According to r2SCAN+rVV10, SrLa2Se4 in Fd-3m has a first moment of the normalized strontium partial phonon density of states of 109 1/cm, a first moment of the normalized lanthanum partial phonon density of states of 106 1/cm and a first moment of the normalized selenium partial phonon density of states of 121 1/cm.

At the r2SCAN+rVV10 level, CsTmZnTe3 in Cmcm shows a first moment of the normalized cesium partial phonon density of states of 55 1/cm, a first moment of the normalized thulium partial phonon density of states of 91 1/cm, a first moment of the normalized zinc partial phonon density of states of 129 1/cm and a first moment of the normalized tellurium partial phonon density of states of 101 1/cm.

According to DFT (r2SCAN), M-type lutetium tantalate in C2/c has a first moment of the normalized lutetium partial phonon density of states of 132 1/cm, a first moment of the normalized tantalum partial phonon density of states of 186 1/cm and a first moment of the normalized oxygen partial phonon density of states of 464 1/cm.

According to DFT (r2SCAN), Ca2AlGeP in P21/m has a first moment of the normalized calcium partial phonon density of states of 162 1/cm, a first moment of the normalized aluminum partial phonon density of states of 274 1/cm, a first moment of the normalized germanium partial phonon density of states of 144 1/cm and a first moment of the normalized phosphorus partial phonon density of states of 225 1/cm.

At the DFT (r2SCAN) level, Rb4Ca3H10 in I4/mmm shows a first moment of the normalized rubidium partial phonon density of states of 66 1/cm, a first moment of the normalized calcium partial phonon density of states of 175 1/cm and a first moment of the normalized hydrogen partial phonon density of states of 702 1/cm.

At the DFT (r2SCAN) level, CsIn3 in I-4m2 shows a first moment of the normalized cesium partial phonon density of states of 47 1/cm and a first moment of the normalized indium partial phonon density of states of 92 1/cm.

According to DFT (r2SCAN), ZnSiP in C2/m has a first moment of the normalized zinc partial phonon density of states of 142 1/cm, a first moment of the normalized silicon partial phonon density of states of 322 1/cm and a first moment of the normalized phosphorus partial phonon density of states of 300 1/cm.

According to DFT (r2SCAN), kosnarite (potassium zirconium phosphate) has a first moment of the normalized potassium partial phonon density of states of 102 1/cm, a first moment of the normalized zirconium partial phonon density of states of 235 1/cm, a first moment of the normalized phosphorus partial phonon density of states of 656 1/cm and a first moment of the normalized oxygen partial phonon density of states of 495 1/cm.

According to DFT (r2SCAN), Sr6Al7O16 in I-43d has a first moment of the normalized strontium partial phonon density of states of 137 1/cm, a first moment of the normalized aluminum partial phonon density of states of 476 1/cm and a first moment of the normalized oxygen partial phonon density of states of 441 1/cm.

According to r2SCAN+rVV10, orthorhombic antiperovskite Ba3SiO has a first moment of the normalized barium partial phonon density of states of 79 1/cm, a first moment of the normalized silicon partial phonon density of states of 168 1/cm and a first moment of the normalized oxygen partial phonon density of states of 244 1/cm.

At the r2SCAN+rVV10 level, K3AsSe3 in P213 shows a first moment of the normalized potassium partial phonon density of states of 111 1/cm, a first moment of the normalized arsenic partial phonon density of states of 164 1/cm and a first moment of the normalized selenium partial phonon density of states of 112 1/cm.

At the DFT (r2SCAN) level, YF3 (yttrium fluoride) in P63/m shows a first moment of the normalized yttrium partial phonon density of states of 201 1/cm and a first moment of the normalized fluorine partial phonon density of states of 307 1/cm.

According to DFT (r2SCAN), BaCuP in P-6m2 has an average phonon frequency of 147 1/cm, a first-moment Debye temperature of 282 K, a widest phononic band gap of 8 1/cm, a zero-point vibrational energy of 27.3 meV atom⁻¹ and a constant-volume specific heat capacity at 298 K of 0.307 J g⁻¹ K⁻¹.

According to DFT (r2SCAN), MnIr3 in Pm-3m has a first moment of the normalized manganese partial phonon density of states of 218 1/cm and a first moment of the normalized iridium partial phonon density of states of 129 1/cm.

According to r2SCAN+U, Ba4YMn3O12 in R-3m has a first moment of the normalized barium partial phonon density of states of 89 1/cm, a first moment of the normalized yttrium partial phonon density of states of 192 1/cm, a first moment of the normalized manganese partial phonon density of states of 314 1/cm and a first moment of the normalized oxygen partial phonon density of states of 381 1/cm.

At the r2SCAN+rVV10 level, Mg3MnTe4 in Pmn21 shows a first moment of the normalized magnesium partial phonon density of states of 226 1/cm, a first moment of the normalized manganese partial phonon density of states of 153 1/cm and a first moment of the normalized tellurium partial phonon density of states of 94 1/cm.

At the DFT (r2SCAN) level, Mg3Nb6O11 in P-3m1 shows a first moment of the normalized magnesium partial phonon density of states of 334 1/cm, a first moment of the normalized niobium partial phonon density of states of 252 1/cm and a first moment of the normalized oxygen partial phonon density of states of 445 1/cm.

According to DFT (r2SCAN), CeHf3O8 in P-1 has a first moment of the normalized cerium partial phonon density of states of 177 1/cm, a first moment of the normalized hafnium partial phonon density of states of 156 1/cm and a first moment of the normalized oxygen partial phonon density of states of 433 1/cm.

At the DFT (r2SCAN) level, Al2Se3 (aluminum selenide) in Cc shows a first moment of the normalized aluminum partial phonon density of states of 308 1/cm and a first moment of the normalized selenium partial phonon density of states of 145 1/cm.

According to DFT (r2SCAN), Ag7ZnF12 in R-3 has a first moment of the normalized silver partial phonon density of states of 108 1/cm, a first moment of the normalized zinc partial phonon density of states of 180 1/cm and a first moment of the normalized fluorine partial phonon density of states of 217 1/cm.

According to r2SCAN+rVV10, MgMnIn4Se8 in R3m has a first moment of the normalized magnesium partial phonon density of states of 239 1/cm, a first moment of the normalized manganese partial phonon density of states of 139 1/cm, a first moment of the normalized indium partial phonon density of states of 112 1/cm and a first moment of the normalized selenium partial phonon density of states of 140 1/cm.

According to DFT (r2SCAN), AgMnIn4S8 in R3m has an average phonon frequency of 185 1/cm, a first-moment Debye temperature of 354 K, a zero-point vibrational energy of 34.3 meV atom⁻¹ and a constant-volume specific heat capacity at 298 K of 0.367 J g⁻¹ K⁻¹.

According to DFT (r2SCAN), Mg2MnIn3S8 in C2/m has a first moment of the normalized magnesium partial phonon density of states of 244 1/cm, a first moment of the normalized manganese partial phonon density of states of 178 1/cm, a first moment of the normalized indium partial phonon density of states of 118 1/cm and a first moment of the normalized sulfur partial phonon density of states of 237 1/cm.

According to DFT (r2SCAN), ordered Mg0.5Cd0.5S in I41/amd has a first moment of the normalized magnesium partial phonon density of states of 201 1/cm, a first moment of the normalized cadmium partial phonon density of states of 97 1/cm and a first moment of the normalized sulfur partial phonon density of states of 211 1/cm.